DFT results

| crystal | space group | case | theory | remark | result |
|---|---|---|---|---|---|
| BaMg$_3$TiN$_4$ (barium magnesium titanium nitride) | Cm | aluminum-on-magnesium substitution ($\mathrm{Al_{Mg}}$), site 2a at 0.65 0 0.83 | r2SCAN with HSE06 band edges | further charges may be stable | zero-phonon line (ZPL) for hole capture at q = 0 3.02 eV |
| wurtzite BeSe | P63mc | Ga on Be's site | r2SCAN with HSE06 band edges | - | zero-phonon line (ZPL) for hole capture at q = 0 2.91 eV; average phonon energy for hole capture in charge state 0 32 meV; PL peak position for radiative hole capture by the 0 charge state 2.36 eV |
| BeSiAsP | I2$_1$2$_1$2$_1$ | vacant phosphorus site ($\mathrm{Va_{P}}$) | r2SCAN with HSE06 band edges | - | zero-phonon line (ZPL) for hole capture at q = 0 0.86 eV; structural relaxation energy after a defect of charge 0 captures a hole 0.21 eV; average phonon energy for hole capture in charge state 0 31 meV; lower bound on the Huang–Rhys factor S for hole capture in charge state 0 6.8; classical activation energy for non-radiative capture of a hole by the defect with charge 0 0.49 eV; PL peak position for radiative hole capture by the 0 charge state 0.65 eV |
| GaPoBr | P2$_1$/c | silicon-on-gallium substitution ($\mathrm{Si_{Ga}}$) | r2SCAN+rVV10 with HSE06 band edges | - | zero-phonon line (ZPL) for hole capture at q = 0 1.51 eV; structural relaxation energy after a defect of charge 0 captures a hole 0.48 eV; average phonon energy for hole capture in charge state 0 15 meV; lower bound on the Huang–Rhys factor S for hole capture in charge state 0 32.9; classical activation energy for non-radiative capture of a hole by the defect with charge 0 0.56 eV; PL peak position for radiative hole capture by the 0 charge state 1.03 eV |
| Ba$_6$SnNb$_4$O$_{18}$ (barium tin niobium oxide) | R$\bar{3}$m | vacant oxygen site ($\mathrm{Va_{O}}$), site 18h at 0.16 0.84 0.53 | r2SCAN with HSE06 band edges | further charges may be stable | zero-phonon line (ZPL) for hole capture at q = +1 3.55 eV; structural relaxation energy after a defect of charge +1 captures a hole 1.09 eV; average phonon energy for hole capture in charge state +1 65 meV; lower bound on the Huang–Rhys factor S for hole capture in charge state +1 16.8; PL peak position for radiative hole capture by the +1 charge state 2.47 eV |
| C$_6$H$_3$Cl$_2$OTl | P2$_1$/c | vacant oxygen site ($\mathrm{Va_{O}}$) | r2SCAN+rVV10 with HSE06 band edges | - | zero-phonon line (ZPL) for hole capture at q = -1 3.30 eV; structural relaxation energy after a defect of charge -1 captures a hole 0.55 eV; average phonon energy for hole capture in charge state -1 39 meV; classical activation energy for non-radiative capture of a hole by the defect with charge -1 3.48 eV; PL peak position for radiative hole capture by the -1 charge state 2.76 eV; 300 K emission peak width (FWHM) for capture of a VBM hole by the -1 charge state 0.43 eV |
| SrHfSi3O9 | P-6c2 | Sr vacancy | r2SCAN with HSE06 band edges | further charges may be stable | zero-phonon line (ZPL) for electron capture at q = -1 4.71 eV; relaxation energy for electron capture in charge state -1 1.64 eV; average phonon energy ⟨ħω⟩ for electron trapping at a defect of charge -1 72 meV; Huang–Rhys factor S (lower bound, electron capture, q = -1) 22.9; classical barrier for nonradiative electron capture in the -1 charge state 1.44 eV; luminescence peak if a centre of charge -1 captures an electron radiatively 3.07 eV |
| monoclinic ZrO2 | P21/c | interstitial O | r2SCAN with HSE06 band edges | - | zero-phonon line (ZPL) for hole capture at q = -1 2.66 eV; structural relaxation energy after a defect of charge -1 captures a hole 2.11 eV |